DFT results

Ag2AuF3 (#12) was studied in r²SCAN, where its mean Bader basin volume V_Bader of Ag equals 15.8 Å^3, its mean Bader basin volume V_Bader of Au equals 22.2 Å^3 and its mean Bader basin volume V_Bader of F equals 12.7 Å^3.

WMnIr6 (#123) was studied in r²SCAN, where its mean Bader basin volume V_Bader of W equals 11.7 Å^3, its mean Bader basin volume V_Bader of Mn equals 9.2 Å^3 and its mean Bader basin volume V_Bader of Ir equals 15.5 Å^3.

Within r²SCAN, Li5AmO6 (#12) is found to have a mean Bader basin volume V_Bader of Li of 3.0 Å^3, a mean Bader basin volume V_Bader of Am of 12.5 Å^3 and a mean Bader basin volume V_Bader of O of 14.2 Å^3.

CaNiAuSi2 (#119) was studied in r²SCAN, where its mean Bader basin volume V_Bader of Ca equals 13.0 Å^3, its mean Bader basin volume V_Bader of Ni equals 14.9 Å^3, its mean Bader basin volume V_Bader of Au equals 23.4 Å^3 and its mean Bader basin volume V_Bader of Si equals 16.8 Å^3.